DFT results

Crystal	Symmetry	Theory	E_f [eV atom⁻¹]
AuRhBa2As2	#187	r2SCAN+rVV10	-0.96